First-principles data

Within r2SCAN+D4 with independent particles and HSE06's gap, at long wavelengths, rhombohedral Ga$_{2}$Ge$_{2}$SeS in R3m is found to have a long-wavelength birefringence in the independent-particle approximation of 0.082 and an independent-particle refractive index in the long-wavelength limit of 2.96.

Within r2SCAN+rVV10, rhombohedral Sn$_{3}$Y$_{8}$AsTe$_{4}$ in R-3m is found to have an intraband plasma frequency of 2.67 eV, a √⟨v_F²⟩ of 6.30 ×10⁵ m/s, a ρ$_{0λ}$ product of 44.3 ×10⁻¹⁶ Ω m², a smallest principal plasma frequency of 2.62 eV, a highest plasma frequency ω$_{p}$ in any direction of 2.69 eV and a resistivity × MFP along the best axis of 43.4 ×10⁻¹⁶ Ω m².

Within r2SCAN+U, trigonal Nb$_{2}$MnBa$_{3}$O$_{9}$ in P-3m1 is found to have an electron eff. mass (ab plane) of 0.85 m_e and an electron effective mass along [001] of 0.96 m_e.

Within r2SCAN+rVV10, monoclinic SnZnAg$_{2}$TeS$_{3}$ in Cm (for T = 300 K) is found to have a median MFP of heat-carrying phonons of 5.7 nm, a median velocity of the phonons responsible for heat conduction of 1.5 km/s and a median phonon scattering time for heat-carrying modes of 3.6 ps.

Cs3Cu2O4 in Cmcm was studied in r2SCAN shifted to the HSE06 gap, where its long-wavelength refractive index equals 1.99, its ε$_{inf}$ equals 3.96, its n(589 nm) equals 2.19, its birefringence in the long-wavelength limit equals 0.367, its Δn(589 nm) equals 0.753 and its direct absorption edge (α = 1 μm⁻¹) equals 2.23 eV.

Experimentally, unstrained FeRh (CsCl-type, Pm-3m) has a saturation moment per atom of 1.85 μB (polycrystal, 52.0 at.% Rh; high-temperature ferromagnetic phase, extrapolated to 0 K, magnetization). Within r²SCAN, CsCl-type FeRh (with the lattice vectors of RhGa) is found to have a magnetization M of 2.2 μB per atom.

BrIOSr2 in Ima2 (+1.5% biaxial strain parallel to (100)) was studied in GGA-PBEsol, where its lowest ω$_{opt}$(Γ) (< 0 if imaginary) equals 32.11 cm-1, its one-third of the trace of the high-frequency dielectric tensor equals 3.749 and its n$_{∞}$ (orientational average) equals 1.936.

hexagonal SnTa$_{3}$B$_{2}$ in P6$_{3}$/mmc was studied in r²SCAN, where its intraband plasma frequency equals 4.36 eV, its √⟨v_F²⟩ equals 6.17 ×10⁵ m/s, its ρ$_{0λ}$ product equals 18.5 ×10⁻¹⁶ Ω m², its smallest principal plasma frequency equals 3.39 eV, its highest plasma frequency ω$_{p}$ in any direction equals 4.77 eV and its resistivity × MFP along the best axis equals 15.6 ×10⁻¹⁶ Ω m².

trigonal Re$_{2}$ZnO$_{8}$ in P-3m1 was studied in optB86b-vdW, where its formation energy equals -1.7 eV per atom.

Within r2SCAN+rVV10, F-43m BeS(110) on Fm-3m LiCl(100) is found to have an interface separation energy of 0.186 J/m², a shortest nearest-neighbour distance across the interface of 2.19 Å and an interface dipole of 0.731 eV.

Within HSE, monoclinic SnBa$_{4}$C$_{3}$ in C2/m is found to have a theoretical minimum direct energy gap of 0.58 eV.

Electrons in CdZnTe2 in Cm was studied in HSE06+SOC, where its (S²σ/τ)_max at T = 300 K equals 1.3 ×10¹⁰ W/(m K² s), its (S²σ/τ)_max at T = 600 K equals 3.5 ×10¹⁰ W/(m K² s) and its (S²σ/τ)_max at T = 900 K equals 7.3 ×10¹⁰ W/(m K² s).